Within r2SCAN meta-GGA, Rb2SrPbF6 (Fm-3m) is found to have a shortest Sr–F distance of 2.36 angstrom, a shortest Pb–F distance of 2.40 angstrom and a shortest Rb–F distance of 3.37 angstrom.

Within r2SCAN+rVV10 with HSE06 band edges, ML SnSe on a Ti(0001) electrode (remark: the sheet didn't stay whole; this method failed a lab check: a barrier's change between two contacts, against spectra) is found to have an n-SBH of 0.862 eV and a p-SBH of 0.684 eV.

PdPtAuIn (Pmmm) was studied in r2SCAN meta-GGA, where its a-axis resistivity at room temperature equals 8.0 μΩ-cm, its resistivity ρ_b at room temperature equals 12 μΩ-cm and its ρ (I ∥ c) at room temperature equals 14 μΩ-cm.

Sr2Ti3O8 (C2/m) was studied in r2SCAN meta-GGA, where its directionally averaged hole effective mass (harmonic mean) equals 2.143 m₀.

Within HSE06 hybrid DFT, Ba1 H3 N3 Na1 O6 P3 (C2/m) is found to have a computed E_g (direct) of 6.94 eV and a computed band gap including spin-orbit coupling of 6.59 eV.

Within r2SCAN meta-GGA, Ag1 Ca4 Zn3 (R3̄m) is found to have an Im ε_inter at ħω = 3 eV of 7.3 and an Im ε_inter at ħω = 5 eV of 3.8.

Within r2SCAN+rVV10, Ca1 Ga2 I6 (R3) is found to have an effective mass of holes in the a–b plane of 2.8 m₀ and a c-axis hole mass m_h,c of 1.7 m₀.

Ba1 Cu3 Se3 (Pm3̄n) was studied in r2SCAN meta-GGA, where its Im ε_inter at ħω = 0.5 eV equals 20, its Im ε_inter at ħω = 0.75 eV equals 18, its Im ε_inter at ħω = 1 eV equals 5.0, its Im ε_inter at ħω = 1.25 eV equals 3.3, its Im ε_inter at ħω = 1.5 eV equals 1.5 and its Im ε_inter at ħω = 2 eV equals 0.54.

Cr3 Na3 Se8 Ti1 (R3̄m) was studied in r2SCAN meta-GGA, where its ΔE_hull equals 10 meV/atom, its crystal binding energy relative to isolated atoms equals 3.71 eV/atom and its ρ equals 4.57 g/cm3.

CB electrons in Ag2 Hg1 I2 S1 (Cmc2₁) was studied in HSE06 + spin-orbit coupling, where its Seebeck coefficient α for a doping density of 1e+18/cm³ at room temperature equals -326 μV K⁻¹, its Seebeck coefficient α for a doping density of 1e+19/cm³ at room temperature equals -146 μV K⁻¹ and its Seebeck coefficient α for a doping density of 1e+20/cm³ at room temperature equals -39 μV K⁻¹.

Within HSE06 hybrid DFT, Cd2 Cu2 Sb4 Sr3 (P3̄m1) is found to have a computed bandgap of 0.69 eV.

Within r2SCAN+rVV10, Cu1 Se3 Te4 Y8 (R3̄m) is found to have a 4d-projected electron count per Y site in the occupied bands of 2.2, an occupied Y 4d band centre relative to E_F of -3.02 eV, a 3d-projected electron count per Cu site in the occupied bands of 9.6, an occupied Cu 3d band centre relative to E_F of -3.48 eV, a 5s-projected electron count per Te site in the occupied bands of 1.6 and an occupied Te 5s band centre relative to E_F of -12.58 eV.

La4 Mg1 Si4 (Pnma) was studied in r2SCAN meta-GGA, where its volume equals 26.0 A^3/atom.

Within r2SCAN meta-GGA, RuRh3Ga4 (P4/mmm) is found to have a 4p-projected electron count per Ga site in the occupied bands of 2.0 and an occupied Ga 4p band centre relative to E_F of -4.58 eV.

C₅H₅BF₃NO (P1̄) was studied in r2SCAN+rVV10 shifted to the HSE06 gap, where its principal refractive index at 589 nm (43° from a) equals 1.45, its refractive index n for 589 nm light polarised at 4° to the c axis equals 1.69 and its refractive index n at 37° from [010] (λ = 589 nm) equals 2.18.

Au1 Rh1 Ti6 (Pm3̄) was studied in r2SCAN meta-GGA, where its absorption cross section per unit volume of a small sphere in water from 400 to 700 nm equals 17 μm²/μm³ and its absorption cross section per unit volume of a small sphere in water from 700 to 1350 nm equals 3.2 μm²/μm³.

Within HISS, a (0001)-oriented Pd3 V1 surface (P6₃/mmc) (4.4 Å thin film) (remark: doubtful: it includes the strain energy of another functional's geometry) is found to have a surface energy per unit area of 1.20 J m-2.

Within r2SCAN+rVV10, As1 Se2 Sn4 Te1 (P2/m) is found to have a principal component of the electric field gradient at the arsenic site of 2.32 ×10²¹ V/m², an asymmetry parameter η of the As EFG tensor of 0.33, an As NQCC (absolute value) of 17.4 MHz, a frequency of the uppermost As NQR line of 8.88 MHz, a principal component of the electric field gradient at the tellurium site of 4.48 ×10²¹ V/m² and an asymmetry parameter η of the Te EFG tensor of 0.62.

Within r2SCAN+rVV10 shifted to the HSE06 gap, Na2MnGeSe4 (I-4) is found to have a computed absorption onset relative to the band gap of 0.16 eV, a lowest photon energy with direct absorption coefficient α_dir ≥ 10 μm⁻¹ of 3.12 eV, a direct-transition absorption coefficient α(589 nm) of 0.00 per μm and a η_max of an ideal 0.5 μm thick solar cell (direct transitions only) of 12.6 %.

Within r2SCAN with independent particles and HSEsol's gap, where absorption reaches 1 per μm, sulvanite-type copper tantalum telluride (gap: own, wavelength: 589, thickness: 500) (remark: by direct transitions alone, 0.59 eV above the indirect gap) is found to have an E(α = 1 μm⁻¹) of 2.34 eV.

Al on Ti's site in La2ZnTiO6 (P21/c) was studied in r2SCAN with HSE06 band edges, where its unpaired electron count at charge +1 equals 0.00, its unpaired electron count at charge 0 equals 1 and its unpaired electron count at charge -1 equals 0.00.

Ga4 Ni1 Pt2 Sr1 (R3̄m) was studied in r2SCAN meta-GGA, where its 4p-projected electron count per Ga site in the occupied bands equals 2.3 and its occupied Ga 4p band centre relative to E_F equals -3.83 eV.

Within DFT (PBEsol), C1 Ga1 Zr3 (Pm3̄m) is found to have a lowest optical phonon frequency at Γ (imaginary shown as negative) of 120.0 1/cm.

Cd3 Hg1 Mg1 Se1 Te4 (Cm) was studied in DFT (PBEsol), where its computed bandgap equals 0.45 eV.